First-principles data

Calculations on Ba2Zn3Ag (R-3m) with SevenNet-l3i5 (machine-learned potential) yield a unit-cell volume (hexagonal axes, 18 atoms) of 468.3 Å³.
Calculations on Ga$_2$SnS (I$\bar{4}$2d, tetragonal) with HSE06 yield a conventional cell volume of 402.7 Å³ and a number of formula units Z of 4.
Calculations on Ta$_2$Rh (I4/mcm, tetragonal) with PET-OMAD-S (machine-learned potential) yield a cell volume V of 199.7 Å³, a number of atoms in the cell of 12 and a volume per atom of 16.64 Å³.
With r2SCAN+D4, we obtain for Sb$_2$Te$_3$ (Pmmn, orthorhombic) a unit cell volume (10 atoms) of 307.1 Å³.
With MS2, we obtain for Al$_2$NP (R3m, rhombohedral) a cell volume (hexagonal axes) of 180.8 Å³, a number of formula units Z of 3 and a volume per atom of 15.07 Å³.
With PBE, we obtain for LaNO$_4$ (I4$_1$/amd, tetragonal) a cell volume of 303.5 Å³ and a number of formula units Z of 4.
With r²SCAN, we obtain for MnF$_2$ (Fm$\bar{3}$m, cubic) a conventional cell volume of 137.2 Å³ and a number of atoms in the cell of 12.
With r²SCAN, we obtain for Li$_2$PbGeS$_4$ (I$\bar{4}$2m, tetragonal) a cell volume V of 334.9 Å³ and a number of formula units Z of 2.
Calculations on Hg$_2$CdSe$_3$ (Cc, monoclinic) with r2SCAN+rVV10 yield a unit-cell volume of 691.2 Å³, a number of atoms in the cell of 24 and a volume per atom of 28.80 Å³.
Calculations on CsKH$_2$ (R3m, rhombohedral) with mBEEF yield a unit cell volume (hexagonal axes, 12 atoms) of 348.1 Å³.
With r2SCAN+rVV10, we obtain for Nb4Rh4Bi3Sb (P-43m) a cell volume (12 atoms) of 245.7 Å³.
With PBEsol, we obtain for In$_2$Ga$_5$As$_7$ (R3m, rhombohedral) a volume of the unit cell (hexagonal axes, 42 atoms) of 1019 Å³.
Calculations on WO$_2$I$_2$ (Imm2, orthorhombic) with r2SCAN+D4 yield a unit cell volume (10 atoms) of 248.0 Å³ and a volume per atom of 24.80 Å³.
Calculations on Cd4Al6O12Te (I-43m) with r²SCAN yield a volume of the conventional unit cell of 723.6 Å³, a number of atoms in the cell of 46 and a volume per atom of 15.73 Å³.
Calculations on SrLaZnRuO$_6$ (P2$_1$, monoclinic) with r²SCAN yield a unit cell volume (20 atoms) of 247.8 Å³.
Calculations on RhAl$_2$ (Fm$\bar{3}$m, cubic) with rMS-RPBEl yield a unit cell volume (Z = 4) of 200.9 Å³.